First-principles data

hexagonal LiTl3Mo2O8 in P63mc by r2SCAN -> phonon entropy Sph(50 K) 112 J/(mol K), phonon entropy Sph(100 K) 214 J/(mol K), phonon entropy Sph(200 K) 360 J/(mol K), phonon entropy Sph(298 K) 463 J/(mol K), phonon entropy Sph(600 K) 675 J/(mol K), phonon entropy Sph(1000 K) 844 J/(mol K)
monoclinic Zn2MnTa2O8 in C2/c by r2SCAN+U -> phonon entropy Sph(50 K) 21 J/(mol K), phonon entropy Sph(100 K) 72 J/(mol K), phonon entropy Sph(200 K) 181 J/(mol K), phonon entropy Sph(298 K) 270 J/(mol K), phonon entropy Sph(600 K) 467 J/(mol K), phonon entropy Sph(1000 K) 624 J/(mol K)
G-phase Hf6Ni16Ge7 by r2SCAN -> phonon entropy Sph(50 K) 64 J/(mol K), phonon entropy Sph(100 K) 267 J/(mol K), phonon entropy Sph(200 K) 638 J/(mol K), phonon entropy Sph(298 K) 899 J/(mol K), phonon entropy Sph(600 K) 1386 J/(mol K), phonon entropy Sph(1000 K) 1752 J/(mol K)
tetragonal AgPb4O4Cl in P4/n by r2SCAN+rVV10 -> phonon entropy Sph(50 K) 70 J/(mol K), phonon entropy Sph(100 K) 155 J/(mol K), phonon entropy Sph(200 K) 278 J/(mol K), phonon entropy Sph(298 K) 363 J/(mol K), phonon entropy Sph(600 K) 527 J/(mol K), phonon entropy Sph(1000 K) 652 J/(mol K)
tetragonal SrSe2 in I4/mcm by r2SCAN+rVV10 -> phonon entropy Sph(50 K) 17.1 J/(mol K), phonon entropy Sph(100 K) 48.6 J/(mol K), phonon entropy Sph(200 K) 93.0 J/(mol K), phonon entropy Sph(298 K) 121.2 J/(mol K), phonon entropy Sph(600 K) 172.5 J/(mol K), phonon entropy Sph(1000 K) 210.6 J/(mol K)
tetragonal Pd5ZnSe in P4/mmm by r2SCAN -> phonon entropy Sph(50 K) 31.5 J/(mol K), phonon entropy Sph(100 K) 98.0 J/(mol K), phonon entropy Sph(200 K) 198.8 J/(mol K), phonon entropy Sph(298 K) 264.6 J/(mol K), phonon entropy Sph(600 K) 384.3 J/(mol K), phonon entropy Sph(1000 K) 472.5 J/(mol K)
trigonal BaGe4O9 (barium tetragermanate) in P321 by r2SCAN -> phonon entropy Sph(50 K) 21 J/(mol K), phonon entropy Sph(100 K) 71 J/(mol K), phonon entropy Sph(200 K) 175 J/(mol K), phonon entropy Sph(298 K) 265 J/(mol K), phonon entropy Sph(600 K) 465 J/(mol K), phonon entropy Sph(1000 K) 631 J/(mol K)
monoclinic MnP2S6 in C2 by r2SCAN+rVV10 -> phonon entropy Sph(50 K) 17.1 J/(mol K), phonon entropy Sph(100 K) 61.2 J/(mol K), phonon entropy Sph(200 K) 150.3 J/(mol K), phonon entropy Sph(298 K) 220.5 J/(mol K), phonon entropy Sph(600 K) 362.7 J/(mol K), phonon entropy Sph(1000 K) 474.3 J/(mol K)
Rb2MgFeH6 in P-3m1 by r2SCAN -> phonon entropy Sph(50 K) 29 J/(mol K), phonon entropy Sph(100 K) 70 J/(mol K), phonon entropy Sph(200 K) 130 J/(mol K), phonon entropy Sph(298 K) 176 J/(mol K), phonon entropy Sph(600 K) 287 J/(mol K), phonon entropy Sph(1000 K) 393 J/(mol K)
PrPS in Pnma by r2SCAN -> phonon entropy Sph(50 K) 7.2 J/(mol K), phonon entropy Sph(100 K) 26.1 J/(mol K), phonon entropy Sph(200 K) 61.8 J/(mol K), phonon entropy Sph(298 K) 87.6 J/(mol K), phonon entropy Sph(600 K) 137.4 J/(mol K), phonon entropy Sph(1000 K) 174.9 J/(mol K)
PrAsO4 in I41/a by r2SCAN -> phonon entropy Sph(50 K) 7.2 J/(mol K), phonon entropy Sph(100 K) 28.8 J/(mol K), phonon entropy Sph(200 K) 76.2 J/(mol K), phonon entropy Sph(298 K) 115.8 J/(mol K), phonon entropy Sph(600 K) 203.4 J/(mol K), phonon entropy Sph(1000 K) 275.4 J/(mol K)
monoclinic Sr2Pd3O8 in C2/m by r2SCAN -> phonon entropy Sph(50 K) 17 J/(mol K), phonon entropy Sph(100 K) 61 J/(mol K), phonon entropy Sph(200 K) 160 J/(mol K), phonon entropy Sph(298 K) 248 J/(mol K), phonon entropy Sph(600 K) 443 J/(mol K), phonon entropy Sph(1000 K) 601 J/(mol K)